At the GGA-PBEsol level, Cu2GeTe3 (Cm, No. 8) shows a cell volume V (Z = 4) of 632.7 Å³.

At the PET-OMat-S (machine-learned potential) level, B3In4P7 (Imm2, No. 44) shows a cell volume V of 531.1 Å³ and a number of atoms in the cell of 28.

At the HSE level, LiORb (Pnma, No. 62) shows a cell volume V (Z = 4) of 214.9 Å³.

At the r2SCAN+U level, KTi2F6 (P4/nmm) shows a cell volume V (Z = 2) of 274.1 Å³ and a volume per atom of 15.23 Å³.

According to r²SCAN, alpha-Sn has a cell volume V of 282.9 Å³, a number of atoms in the cell of 8 and a volume per atom of 35.37 Å³.

According to DFT-LDA, SSeZr (P3m1, No. 156) has a cell volume V of 66.61 Å³ and a number of atoms in the cell of 3.

At the r2SCAN+rVV10 level, Cs2Pu3Br8 (C2/m) shows a cell volume V (26 atoms) of 1015 Å³.

According to HSE06+D3, TaMoReSe6 (Cm) has a cell volume V (18 atoms) of 370.3 Å³.

At the DFT-LDA level, BaMgTe2 (Cmcm, No. 63) shows a cell volume V of 558.3 Å³ and a number of atoms in the cell of 16.

At the vdW-DF-cx level, SnSi3 (P3m1) shows a cell volume V (4 atoms) of 95.83 Å³.

At the r2SCANh level, Ge7OsS32Si8 (P-4, No. 81) shows a cell volume V (Z = 1) of 1115 Å³ and a volume per atom of 23.23 Å³.

According to RPBE, GeSc2Te4 (I-4m2, No. 119) has a cell volume V (14 atoms) of 432.0 Å³.

At the PET-OMat-S (machine-learned potential) level, ordered Mg0.25Zn0.75Se (Pmm2, No. 25) shows a cell volume V (8 atoms) of 195.5 Å³ and a volume per atom of 24.44 Å³.

According to DFT-LDA, O3SiSr (Pm-3m, No. 221) has a cell volume V (Z = 1) of 47.35 Å³.

At the r²SCAN level, K3Cr4S8 (R-3m) shows a cell volume V (hexagonal axes) of 927.4 Å³ and a number of formula units Z of 3.

At the GGA-PBEsol level, AlSc2Zn (P4/mmm, No. 123) shows a cell volume V of 73.55 Å³ and a number of formula units Z of 1.

At the rigid-ion Morse (force field) level, O2Sn (Pbca, No. 61) shows a cell volume V (Z = 8) of 298.4 Å³ and a volume per atom of 12.43 Å³.

According to r²SCAN, InO3Rh perovskite has a cell volume V (20 atoms) of 220.8 Å³.

At the PET-OMat-S (machine-learned potential) level, BaP2Pd2 (P4/mmm, No. 123) shows a cell volume V of 106.6 Å³, a number of atoms in the cell of 5 and a volume per atom of 21.31 Å³.

According to r2SCAN+rVV10, ordered Ge0.75Si0.25 (P3m1, No. 156) has a cell volume V (4 atoms) of 87.32 Å³.

According to r2SCAN+rVV10, TlAlS2 (I4/mcm) has a cell volume V of 371.7 Å³, a number of atoms in the cell of 16 and a volume per atom of 23.23 Å³.

At the r²SCAN level, AsNaO4Zn (I-4, No. 82) shows a cell volume V (14 atoms) of 207.9 Å³.

At the rigid-ion Morse (force field) level, AlCr2O6Sc (R3, No. 146) shows a cell volume V (hexagonal axes, Z = 3) of 298.3 Å³.

According to GGA-PBEsol, Y4Ni3Pt (P4/mmm) has a cell volume V of 152.7 Å³, a number of atoms in the cell of 8 and a volume per atom of 19.08 Å³.